Simulation summary

ZrSe3 (P21/m) | r2SCAN meta-GGA | isotropic average of the electronic dielectric tensor 9.30 | average total dielectric constant (electronic + ionic) 12.4 | mean polar phonon frequency 27 meV | ⟨ħω_ph⟩ 19 meV
TiGe2O6 (C2/c) | r2SCAN meta-GGA | isotropic average of the electronic dielectric tensor 3.70 | average total dielectric constant (electronic + ionic) 10.7 | mean polar phonon frequency 76 meV | ⟨ħω_ph⟩ 52 meV